{"formula": "monoclinic hafnia", "case": "Cu interstitial migration, q = +1", "xc": "RPA+ on r2SCAN's orbitals", "remark": "this method missed its lab check", "migration energy within the (1 0 0) plane [eV]": 2.05}
{"formula": "cubic copper(I) nitride", "case": "Cu vacancy diffusion, ion charge: 1, path: the easiest", "xc": "r2SCAN on a learned potential's paths", "migration energy [eV]": 0.58}
{"formula": "4H-silicon carbide", "sg": "P6_3mc", "case": "N interstitial migration, q = -1", "xc": "DFT (r2SCAN)", "migration barrier within the (0 0 1) plane [eV]": 2.48, "upper bound to the energy barrier for migration in three dimensions [eV]": 3.24}
{"formula": "θ-aluminum oxide", "sg": "C2/m", "case": "Zn interstitial migration, q = 0", "xc": "DFT (r2SCAN)", "[0 1 0] migration barrier [eV]": 0.48, "upper limit of the migration energy within the (1 0 0) plane [eV]": 2.44, "upper bound to the energy barrier for migration in three dimensions [eV]": 3.04}
{"formula": "h-zirconium ruthenium phosphide", "case": "Zr vacancy diffusion, path: the easiest", "xc": "r2SCAN on a learned potential's paths", "migration energy [eV]": 3.26}
{"formula": "fcc rhodium metal", "sg": "Fm-3m", "case": "diffusion of the Co_{Rh}-V_{Rh} complex", "xc": "DFT (r2SCAN)", "migration barrier in all three dimensions [eV]": 1.57, "energy of the highest saddle point for an impurity jump [eV]": 1.07, "activation energy for diffusion (Ea) [eV]": 3.43, "formation energy of a vacancy [eV]": 1.81, "vacancy–solute binding energy (positive values indicate attraction) [eV]": -0.06}
{"formula": "cuprite copper(I) oxide", "sg": "Pn-3m", "case": "Co interstitial migration, q = +1, unpaired electrons: 2", "xc": "DFT (r2SCAN)", "remark": "The search reached its limit of time before it had tried every likely hop, so a lower path is likelier than usual", "migration barrier in all three dimensions [eV]": 0.67}
{"formula": "HfZrO4", "case": "Ar migration by the interstitial mechanism, ordered ferroelectric, charge 0", "xc": "DFT (r2SCAN)", "remark": "r2SCAN's barrier changed by -0.35 eV from the smaller supercell to the larger, so it may not be converged in the cell's size; this method missed its lab check", "[0 0 1] migration barrier [eV]": 1.50}
{"formula": "tetragonal STO", "sg": "I4/mcm", "case": "Ru interstitial migration, q = +4, unpaired electrons: 2", "xc": "DFT (r2SCAN)", "remark": "The search reached its limit of time before it had tried every likely hop, so a lower path is likelier than usual; The test that the top is a first-order saddle didn't settle", "migration barrier in all three dimensions [eV]": 0.53}
{"formula": "Ba5Sb3F", "sg": "I4/mcm", "case": "Ba interstitial migration, ion charge: 2, path: the easiest", "xc": "HSE06 on a learned potential's paths", "migration energy [eV]": 0.18}
{"formula": "ZnSe", "case": "N migration by the interstitial mechanism, zinc-blende, charge 0, unpaired electrons: 1", "xc": "hybrid DFT (HSE06)", "remark": "this method missed its lab check", "migration energy for three-dimensional diffusion [eV]": 1.37}
{"formula": "TiO2", "sg": "I41/amd", "case": "Ga migration by the vacancy mechanism, anatase, on Ti's site, paired with a vacancy of Ti, charge -5", "xc": "DFT (r2SCAN)", "remark": "The guest and the vacancy have formal charges of one sign, so they may repel, and be kept together only by the definition", "[0 1 0] migration barrier [eV]": 2.04, "energy of the highest saddle point for an impurity jump [eV]": 2.04, "upper limit of the migration energy within the (1 0 -1) plane [eV]": 2.14, "upper bound to the energy barrier for migration in three dimensions [eV]": 2.23}
{"formula": "Si", "case": "C migration by the interstitial mechanism, diamond-cubic, charge 0", "xc": "RPA+ on HSE06's orbitals", "remark": "The program warned of gap_may_close", "migration energy for three-dimensional diffusion [eV]": 0.69}
{"formula": "zinc-blende aluminum arsenide", "case": "Br interstitial migration, q = -1", "xc": "RPA+ on HSE06's orbitals", "remark": "not checked against measurements", "migration energy for three-dimensional diffusion [eV]": 0.72}
{"formula": "rhombohedral lithium tantalate", "sg": "R3c", "case": "C interstitial migration, q = +4", "xc": "DFT (r2SCAN)", "remark": "In r2SCAN a form with the displaced host atom further from the guest, or the host further rearranged, lies up to 0.2 eV below the lowest compact form", "migration barrier in all three dimensions [eV]": 1.64}